crystal & space group & theory & calculated absorption onset relative to the band gap [eV] & direct absorption onset at α = 10 μm⁻¹ [eV] & 589 nm absorption coefficient due to k-conserving transitions [per μm] & ideal PCE at 0.5 μm absorber thickness (direct transitions only) [%] \\
\hline
Cs2Na2CeSe4 & C2/m & r2SCAN+rVV10 shifted to the HSE06 gap & 0.39 & 2.36 & 2.0 & 16.4 \\